* Cr5Rh6Si (space group Immm): r²SCAN Cr 3d PDOS at EF (states/eV/Cr atom) 0.71, Rh 4d PDOS at EF (states/eV/Rh atom) 0.49, Si 3p PDOS at EF (states/eV/Si atom) 0.21